With HSE06, we obtain for a chlorine-for-oxygen substitution in amorphous Ge33.33O66.67 (mean over sites, Fermi level at the valence band's top, against Cl2 molecules and O2 molecules) (remark: this method failed its lab check; a learned potential made the glass) a ΔHf of the defect, charge state +1 of -0.94 eV.
Calculations on a lanthanum-for-aluminum substitution in amorphous Al42.86N14.29O42.86 (mean over sites, Fermi level at the valence band's top, against double hcp La and fcc Al) with r²SCAN (remark: the same calculation in HSE06 failed its lab check in oxides; a learned potential made the glass) yield a ΔHf of the defect, charge state +1 of 0.25 eV, a ΔHf of the defect, charge state 0 of 0.55 eV and a ΔHf of the defect, charge state -1 of 4.39 eV.
With r²SCAN, we obtain for a carbon-for-oxygen substitution in amorphous Al18.18O63.64Zr18.18 (mean over sites, Fermi level at the valence band's top, against graphite and O2 molecules) (remark: the same calculation in HSE06 failed its lab check; a learned potential made the glass) a ΔHf of the defect, charge state +2 of 3.88 eV, a ΔHf of the defect, charge state +1 of 5.88 eV, a ΔHf of the defect, charge state 0 of 8.20 eV, a ΔHf of the defect, charge state -1 of 10.82 eV and a ΔHf of the defect, charge state -2 of 13.52 eV.
Calculations on a vacant oxygen site in amorphous O66.67Sn33.33 (mean over sites, Fermi level at the valence band's top, against O2 molecules) with HSE06 (remark: this method failed its lab check; a learned potential made the glass; only 1 of 6 sites gave a value; the carrier often lies away from the defect) yield a ΔHf of the defect, charge state +1 of 0.09 eV and a ΔHf of the defect, charge state -1 of 5.64 eV.
With r²SCAN, we obtain for a nickel interstitial defect in amorphous Nb28.57O71.43 (mean over sites, Fermi level at the valence band's top, against fcc Ni) (remark: the same calculation in HSE06 failed its lab check; a learned potential made the glass) a ΔHf of the defect, charge state +3 of -4.86 eV, a ΔHf of the defect, charge state +2 of -4.04 eV, a ΔHf of the defect, charge state +1 of -1.40 eV and a ΔHf of the defect, charge state 0 of 1.81 eV.
With HSE06, we obtain for a chlorine-for-oxygen substitution in amorphous Ga40O60 (mean over sites, Fermi level at the valence band's top, against Cl2 molecules and O2 molecules) (remark: this method failed its lab check; a learned potential made the glass) a ΔHf of the defect, charge state +1 of -0.43 eV.
Calculations on interstitial H in amorphous Si3N4 (mean over sites, Fermi level at the valence band's top, against H2 molecules) with HSE06 (remark: this method failed its lab check in oxides; a learned potential made the glass) yield a ΔHf of the defect, charge state +1 of -1.98 eV and a ΔHf of the defect, charge state -1 of 2.72 eV.
With HSE06, we obtain for a chlorine-for-nitrogen substitution in amorphous Al50N50 (mean over sites, Fermi level at the valence band's top, against Cl2 molecules and N2 molecules) (remark: this method failed its lab check in oxides; a learned potential made the glass; the carrier often lies away from the defect) a ΔHf of the defect, charge state +1 of 1.05 eV and a ΔHf of the defect, charge state 0 of 3.27 eV.
Calculations on a bromine-for-oxygen substitution in amorphous O60Sc40 (mean over sites, Fermi level at the valence band's top, against solid Br2 and O2 molecules) with r²SCAN (remark: the same calculation in HSE06 failed its lab check; a learned potential made the glass) yield a ΔHf of the defect, charge state +1 of 1.29 eV, a ΔHf of the defect, charge state 0 of 5.10 eV and a ΔHf of the defect, charge state -1 of 9.26 eV.
Calculations on W on Ti's site in amorphous SrTiO3 (mean over sites, Fermi level at the valence band's top, against bcc W and ω-Ti) with r²SCAN (remark: the same calculation in HSE06 failed its lab check; a learned potential made the glass) yield a ΔHf of the defect, charge state +2 of -0.66 eV, a ΔHf of the defect, charge state +1 of 1.93 eV, a ΔHf of the defect, charge state 0 of 4.89 eV and a ΔHf of the defect, charge state -1 of 8.25 eV.
With r²SCAN, we obtain for an iron-for-silicon substitution in amorphous La18.18O63.64Si18.18 (mean over sites, Fermi level at the valence band's top, against bcc Fe and Si) (remark: the same calculation in HSE06 failed its lab check; a learned potential made the glass) a ΔHf of the defect, charge state 0 of 5.55 eV, a ΔHf of the defect, charge state -1 of 6.90 eV, a ΔHf of the defect, charge state -2 of 10.18 eV and a ΔHf of the defect, charge state -3 of 14.55 eV.
Calculations on a fluorine-for-oxygen substitution in amorphous O71.43Ta28.57 (mean over sites, Fermi level at the valence band's top, against F2 molecules and O2 molecules) with r²SCAN (remark: the same calculation in HSE06 failed its lab check; a learned potential made the glass) yield a ΔHf of the defect, charge state +1 of -3.20 eV, a ΔHf of the defect, charge state 0 of 0.45 eV and a ΔHf of the defect, charge state -1 of 4.23 eV.
Calculations on lithium at an interstitial site (Li_i) in amorphous O-In-Ga-Zn (14.3 at.% In, 14.3 at.% Ga and 14.3 at.% Zn, balance O) (site-averaged value, E_F = E_v, μ(Li) = E(bcc Li) per atom) with r²SCAN (remark: the same calculation in HSE06 failed its lab check; a learned potential made the glass) yield a ΔHf of the defect, charge state +1 of -3.91 eV.
With HSE06, we obtain for a chlorine-for-oxygen substitution in amorphous Hf16.67O66.67Si16.67 (mean over sites, Fermi level at the valence band's top, against Cl2 molecules and O2 molecules) (remark: this method failed its lab check; a learned potential made the glass; the carrier often lies away from the defect) a ΔHf of the defect, charge state -1 of 8.23 eV.